First-principles data

| Compound | Symmetry | Case | Functional | Remark | Softest optical mode frequency at q = 0 (negative if unstable) [cm^-1] |
|---|---|---|---|---|---|
| RuO4 | C2/c | - | MACE-MPA-0+D3(BJ) (machine-learned potential) | - | 45.54 |
| Mg5Ir6Al | Immm | - | DFT-PBEsol | - | 52.00 |
| CoB2O4 | C2/c | - | HISS | not the ground state; doubtful: the run may have ended in a false, metastable or unconverged electronic or spin state | -819.1 |
| L12 TiCo3 | - | +2.4% biaxial strain in the (110) plane | DFT-PBEsol | - | 164.7 |
| GdRu2 | Fd-3m | on the lattice of GdFe2 | DFT-r2SCAN | - | 62.90 |
| Sc2ZrGa | P4/mmm | - | HSEsol | - | 122.5 |
| TaMo4 | I4/m | - | DFT-PBEsol | - | 154.8 |
| Ag4Cd2InGa | Cmmm | - | DFT-HSE06 | - | 37.32 |
| SrCd3Ga | I4mm | - | MACE-MPA-0 (machine-learned potential) | - | 53.43 |
| Cr2S3Se | P3m1 | at 8 GPa | LDA+U | - | 62.36 |
| ScZrNi4Ga2 | P-6m2 | - | MACE-MPA-0 (machine-learned potential) | - | 95.00 |
| WNb5 | C2/m | on the lattice of WMo5 | DFT-r2SCAN | - | 151.4 |